Computed values

Formula  Symmetry  System  Theory  Calculated energy gap [eV]  measured
Na2LiMnCl6  P1  -  HSE  1.82  -
ordered AlP0.5As0.25Sb0.25  R3m  at 2 gigapascals  r²SCAN0  1.58  -
Li2AcInS4  I-42m  -  HSE  3.46  -
Li5Bi  P-3m1  -  r²SCAN  0.00  -
K3AlF6 (tripotassium hexafluoroaluminate)  I4/mmm  -  HSE  7.65  -
body-centered tetragonal niobium(IV) oxide  I41/a  -  GW (G₀W₀@r²SCAN)  1.27  band gap = 0.88 eV
RbVSbI6  P312  -  HSE  2.74  -
BaLaCuO3  Cmcm  -  HSE  3.78  -
(11-20)-oriented IrRhCoNi surface  R3m  7.9 Å thick layer  HSE  0.00  -
LaScIn2N4  C2/m  -  HSE  2.39  -
LaLuNSeF  C2/m  -  r²SCAN  1.73  -
Mn2CSb  P63/mmc  constrained to the Nb2CSb lattice  r²SCAN  0.00  -